Calculated properties

When S6TiZr [P21/m] is calculated with r2SCAN+rVV10, the total magnetic moment per formula unit is 0.00 μB.
We ran DFT-r2SCAN on PtS [P42/mmc] and found that its magnetic moment is 0.00 μB/formula unit.
We ran r2SCAN+rVV10 on B4CsHf8S18Sc12 [Pmm2] and found that its total magnetic moment is 0.00 μB/formula unit.
We ran MS-PBEl on CoCrPt2 [P4/mmm] and found that its total spin moment is 4.60 μB per formula unit.
We ran DFT (LDA) on CoIrLaO6 [P312] (remark: other calculations of this phase find no net moment) and found that its net magnetic moment is 2.29 μB/formula unit.
When Cu3Ga2P4 [Amm2] is calculated with r2SCAN+rVV10, the net moment per formula unit is 0.00 μB.
When BaInPd2 [Pmmn] is calculated with DFT (LDA), the total spin moment is 0.00 μB per formula unit.
We ran DFT-PBE on GeMnNiRh [F-43m] and found that its total spin moment is 4.18 μB/formula unit.
When defect zinc-blende P4Si3 is calculated with DFT-r2SCAN, the net magnetic moment is 0.00 μB per formula unit.
We ran r2SCAN+U on O3PtV [P-1] and found that its net moment is 0.00 μB/formula unit.
When Bi2Ge4LiMn6 [Amm2] is calculated with DFT-r2SCAN, the net magnetic moment is 0.00 μB per formula unit.
We ran r2SCAN+rVV10 on Cs2PtI4 [P4/mmm] and found that its magnetic moment is 0.00 μB per formula unit.
When NaLaAu2Sb2 [P-3m1] is calculated with r2SCAN+rVV10, the total spin moment per formula unit is 0.00 μB.
When Mg15Zn8SnSe16S8 [P1] is calculated with r2SCANh, the total spin moment per formula unit is 0.00 μB.
We ran r2SCAN+rVV10 on Bi2CaSe3Te [R3m] and found that its magnetic moment per formula unit is 0.00 μB.
We ran DFT (LDA) on FeH4Rb [P4/mmm] (remark: not the ground state) and found that its magnetic moment per formula unit is 0.00 μB.
When AlCu2Ti [P4/mmm] is calculated with HLE17 (remark: another spin order may be lower), the magnetic moment is 1.44 μB/formula unit.
We ran DFT-r2SCAN on FO4Sr2V [C2/c] and found that its net moment per formula unit is 0.00 μB.
We ran DFT-r2SCAN on Co5Pd3 [Pmm2] (remark: another spin order may be lower) and found that its magnetic moment is 10.56 μB/formula unit.
We ran r2SCAN+rVV10 on Cr3NTa3 [Fd-3m] and found that its net moment is 0.75 μB/formula unit.
We ran DFT-r2SCAN on Ge2HoRh2 [I4/mmm] (remark: 4f moments left out) and found that its magnetic moment is 0.00 μB per formula unit.
When CuEu2Ge4O12 [P-1] is calculated with DFT-r2SCAN, the net moment is 13.00 μB/formula unit.
When V5S4 [I4/m] is calculated with DFT-r2SCAN, the net magnetic moment is 0.00 μB/formula unit.
We ran WC on HfVO4 [P-4m2] (remark: another spin order may be lower) and found that its M_tot per f.u. is 1.00 Bohr magnetons.